Calculated properties

* LaDyAl4 [F-43m]: DFT (r2SCAN) r2SCAN logarithmically averaged phonon energy ħω_log 16.0 meV, clean-limit London penetration depth (r2SCAN) 77 nm, superconducting coherence length in the clean limit 17 nm, Fermi-surface variation of the superconducting energy gap Δ calculated with r2SCAN 11 %, r2SCAN-calculated λ × mean-squared phonon energy 429 meV²
* Li4CuBeSi2 [P-6m2]: DFT (r2SCAN) r2SCAN logarithmically averaged phonon energy ħω_log 22.0 meV, r2SCAN-calculated λ × mean-squared phonon energy 357 meV²